First-principles data

RhNi2Si2 (space group C2/m, no. 12) | DFT-r2SCAN | resistivity–mean free path product along the worst axis: 34.2 ×10⁻¹⁶ Ω m²